Simulation summary

With MPB, on r2SCAN+rVV10 with the gap of HSE06, we obtain for Ga3Mo4SSe10 (P321, #150) a minimum pitch between two waveguides at 1550 nm of 1003 nm.